PET-OMat-S+D3(BJ) (machine-learned potential) gives C6H2F4 [P21/c] (at 4 GPa) a lowest q = 0 optical phonon frequency ν$_{opt}$ (minus sign if imaginary) of 64.52 1/cm.
MACE-MPA-0 (machine-learned potential) predicts that B$_{3}$V$_{2}$ [Cmcm] (-1% biaxial strain in the (001) plane) has a lowest q = 0 optical phonon frequency ν$_{opt}$ (minus sign if imaginary) of 178.3 1/cm.